According to r2SCAN, CeRe$_2$B$_6$ (space group Immm) has a volume of the conventional unit cell (18 atoms) of 182.7 Å³.

At the PBEsol level, Hg5ZnS3Se3 (space group P3m1) shows a unit-cell volume of 313.5 Å³ and a number of atoms in the cell of 12.